TcMnAl2 [Fm-3m] | PBE | volume of the unit cell: 221.9 Å³ | number of atoms in the cell: 16 | volume per atom: 13.87 Å³
Cu8 F6 S1 [R$\bar{3}$] | r2SCAN | unit cell volume (hexagonal axes): 540.9 Å³ | number of atoms in the cell: 45 | volume per atom: 12.02 Å³
Ba1 Ca1 Li2 Sb2 [P$\bar{3}$m1] | PBEsol | unit-cell volume: 161.6 Å³ | number of formula units Z: 1
Ca2 Hf1 S2 Se2 [I4/mmm] | r2SCAN | unit cell volume: 356.6 Å³ | number of atoms in the cell: 14
As3 Cd2 I1 [C2/c] | r2SCAN+rVV10 | unit cell volume: 638.6 Å³ | number of atoms in the cell: 24
CrSi [P213] | PBEsol | unit-cell volume: 94.24 Å³ | number of formula units Z: 4
Ag1 Au8 Ba4 Cu1 Sb6 [I$\bar{4}$2m] | PBEsol | unit cell volume (40 atoms): 988.1 Å³
Ag1 In4 Li1 Pb2 Sr2 [Amm2] | HSE06 | unit cell volume (20 atoms): 557.3 Å³
Pb4 S2 Se1 Te1 [Cm] | PET-OMAD-S (machine-learned potential) | unit-cell volume: 451.5 Å³ | number of formula units Z: 2
Hg2 P4 Si1 Sn1 [I$\bar{4}$] | HSE06 | cell volume: 370.6 Å³ | number of atoms in the cell: 16
La2 Li1 Mg1 Rh2 Si4 [C222] | r2SCAN+SOC | unit cell volume (Z = 2): 367.9 Å³
Be1 Cl2 [P4$_2$/nmc] | r2SCAN+rVV10 | cell volume V: 480.2 Å³ | number of formula units Z: 8